Computed values

r2SCAN+U predicts that tetragonal strontium iron fluoride SrFeF4 in I4/mcm has a u_rms,∥c(Sr, 298 K) of 0.098 angstrom, a r.m.s. amplitude of thermal vibration of Sr transverse to the c-axis at T = 298 K of 0.091 angstrom, a u_rms,∥c(Fe, 298 K) of 0.084 angstrom, a r.m.s. amplitude of thermal vibration of Fe transverse to the c-axis at T = 298 K of 0.136 angstrom, a u_rms,∥c(F, 298 K) of 0.134 angstrom and a r.m.s. amplitude of thermal vibration of F transverse to the c-axis at T = 298 K of 0.134 angstrom.

PET-OMat-S (machine-learned potential) gives Ta2Mn2FeAl in Cmcm a Hill-averaged shear modulus GH of 80.04 GPa, an E_Hill of 209.7 GPa, a Poisson's ratio (Voigt–Reuss–Hill average) of 0.310, a longitudinal sound speed in the polycrystalline material of 5.083 km s⁻¹, a polycrystalline transverse sound velocity of 2.666 km s⁻¹ and an elastic Debye temperature θD of 371.6 K.